We ran r2SCAN shifted to the HSE06 gap on PaPbF$_{6}$ (Fm-3m, #225) and found that its refractive index at long wavelengths is 1.44, its electronic permittivity is 2.07, its refractive index at 589 nm is 1.45, its Abbe number is 55, its onset of direct absorption at 1 per μm is 5.86 eV and its calculated onset above band gap is 2.33 eV.

When F-43m ZnS(110) on Fm-3m CeO2(110) is calculated with r2SCAN+rVV10, the work of separation is 1.26 J/m², the shortest distance across is 1.97 Å and the interface dipole is 2.50 eV.